crystal & symmetry & method & result \\
\hline
Cd2MgNd & Fm-3m & r2SCAN-L & unit cell volume (Z = 4) 403.1 Å³ \\
BSiY & P-6m2 & r2SCAN meta-GGA & unit cell volume 45.24 Å³; number of atoms in the cell 3; volume per atom 15.08 Å³ \\